Within DFT (PBEsol), BaZnGa₂Cd (I-4m2) is found to have a unit-cell volume of 228.1 Å³, a number of atoms in the cell of 10 and a volume per atom of 22.81 Å³.